Calculated properties

Crystal; Symmetry; Functional; Result
Cs4InBr5; I4; r²SCAN+rVV10; "mean Cs Bader volume 40.6 Å3; mean In Bader volume 36.6 Å3; mean Br Bader volume 45.9 Å3"
Ba2Pt4AgSb3; P-4m2; r2SCAN; "mean Ba Bader volume 25.0 Å3; mean Pt Bader volume 25.1 Å3; mean Ag Bader volume 19.3 Å3; mean Sb Bader volume 22.7 Å3"
AgMg4(AsO4)3; I-42d; r2SCAN; "mean Ag Bader volume 16.8 Å3; mean Mg Bader volume 4.8 Å3; mean As Bader volume 7.5 Å3; mean O Bader volume 14.0 Å3"
La2PdZn7; P-4m2; r2SCAN; "mean La Bader volume 23.0 Å3; mean Pd Bader volume 21.7 Å3; mean Zn Bader volume 17.9 Å3"
GaHCl2; C2/c; r²SCAN+rVV10; "mean Ga Bader volume 12.6 Å3; mean H Bader volume 11.1 Å3; mean Cl Bader volume 31.6 Å3"
Sr6Ag2In; Immm; r2SCAN; "mean Sr Bader volume 28.0 Å3; mean Ag Bader volume 46.9 Å3; mean In Bader volume 70.3 Å3"
YMg4Cu2; Cmmm; r2SCAN; "mean Y Bader volume 18.0 Å3; mean Mg Bader volume 12.6 Å3; mean Cu Bader volume 36.8 Å3"
NiHCl4; P-1; r²SCAN+U+rVV10; "mean Ni Bader volume 10.3 Å3; mean H Bader volume 3.9 Å3; mean Cl Bader volume 28.2 Å3"
Ag2CrO4; I-42m; r2SCAN; "mean Ag Bader volume 21.6 Å3; mean Cr Bader volume 7.2 Å3; mean O Bader volume 15.8 Å3"
Hg2P3Cl; C2/c; r2SCAN; "mean Hg Bader volume 23.3 Å3; mean P Bader volume 19.9 Å3; mean Cl Bader volume 27.5 Å3"
YRu2BC; Cmcm; r2SCAN; "mean Y Bader volume 13.2 Å3; mean Ru Bader volume 15.6 Å3; mean B Bader volume 10.3 Å3; mean C Bader volume 11.8 Å3"
La2RhGe3; Fmmm; r2SCAN; "mean La Bader volume 22.5 Å3; mean Rh Bader volume 24.0 Å3; mean Ge Bader volume 22.9 Å3"
Ti4RhIr3; I4/mmm; r2SCAN; "mean Ti Bader volume 9.1 Å3; mean Rh Bader volume 18.5 Å3; mean Ir Bader volume 21.3 Å3"
Sr2Cu6P5; I4/mmm; r2SCAN; "mean Sr Bader volume 16.4 Å3; mean Cu Bader volume 12.8 Å3; mean P Bader volume 19.2 Å3"
RbLiBeTe2; I-4m2; r²SCAN+rVV10; "mean Rb Bader volume 28.4 Å3; mean Li Bader volume 3.4 Å3; mean Be Bader volume 3.9 Å3; mean Te Bader volume 49.5 Å3"
Ca3CoNb2O9; P2_1/c; r²SCAN+U; "mean Ca Bader volume 11.5 Å3; mean Co Bader volume 9.0 Å3; mean Nb Bader volume 8.9 Å3; mean O Bader volume 13.1 Å3"